Computed values

## BaMn(PO4)F2 (P21/c)
r2SCAN+U results
remark: without LO-TO splitting
highest-frequency Γ mode without LO–TO splitting: 1120 cm⁻¹

## BaLaRu2Ge2 (P4mm)
PBEsol results
remark: without LO-TO splitting
highest-frequency Γ mode without LO–TO splitting: 260 cm⁻¹